Simulation summary

## Sr6Mg2N (Fm-3m), (100) surface, ending in Sr over 2 Mg
r²SCAN results
work function: 2.64 eV

## Pt₄Sr₃Si₂ (100) (C2/m), Sr termination above PtSi
r²SCAN results
work function: 2.85 eV

## Ni₄Y₃B₄C₃ (101) (I4/mmm), Ni termination above B, C and Y
r²SCAN results
work function: 4.11 eV

## Sn3CuO4, F substituting for O (next to 4 Sn) in a sheet, 1 in 16
HSE results
remark: doubtful
work function: 4.64 eV

## MnCoYBaO₅ (010) (Pm), CoMnO₃ termination above BaYO₂
r²SCAN results
work function: 4.70 eV

## Ga₄Au₂Sc₃ (001) (C2/m), Ga termination above Sc
r²SCAN results
work function: 4.14 eV

## Rh₃Ni₂Ca (21-30) (P6/mmm), without spin polarization
r²SCAN results
work function: 3.83 eV

## theta-CuGa2 (P4/mmm), (101) surface
r²SCAN results
work function: 4.31 eV

## PtIrGe₂ (001) (P2₁/m), 18.6 Å thick film
r²SCAN+SOC results
work function: 4.63 eV

## B2 RuSc (100) (Pm-3m), Sc termination above Ru
r²SCAN results
work function: 2.97 eV

## AgIr₄Sc₅ (001) (P4/mmm), Ag termination above Sc
r²SCAN results
work function: 3.89 eV

## Zn₃ZrMg (021) (Cmcm), a half-occupied layer of Zn termination above Mg
r²SCAN results
work function: 3.84 eV

## NbTaSi₂As₂ (100) (P4mm), NbSiAs termination above TaSiAs
r²SCAN results
work function: 4.43 eV

## cubic Laves phase Rh₂Eu (311), Eu termination above 3 Rh
r²SCAN results
work function: 3.19 eV

## bcc strontium (111), 8.1 Å thick film
GGA-PBEsol results
work function: 2.48 eV
expt.: Sr (Fm-3m): work function 2.74 eV (mean of literature values, surface cleanliness less certain)

## SrBi2SnS6 (R3), (10-11) surface, ending in half a plane of S over Bi, S and S
r²SCAN+rVV10 results
work function: 5.64 eV

## W₄Nb (110) (C2/m), 12.7 Å thick film
r²SCAN results
work function: 4.46 eV

## RbMo3Te3 (P63/m), (11-20) surface
r²SCAN+rVV10 results
work function: 3.79 eV

## TaCaN₂ (11-20) (R-3m), 9.4 Å thick film
HSE results
work function: 2.30 eV

## Ag5Pb2O6 (P-31m), (11-20) surface, ending in Ag (out of Ag3Pb2) over 2 O
r²SCAN results
work function: 5.85 eV

## MnMoV₆ (001) (P4/mmm), 2 V termination above VMn
r²SCAN results
work function: 3.53 eV

## TaHfBa₂O₆ (110) (Fm-3m)
r²SCAN+rVV10 results
work function: 3.69 eV

## Ga₂CoY (111) (Cmmm)
r²SCAN+rVV10 results
work function: 3.88 eV

## Sc3RuC4 (C2/m), (20-1) surface, ending in Sc over 2 C, Sc and Ru
r²SCAN results
work function: 3.29 eV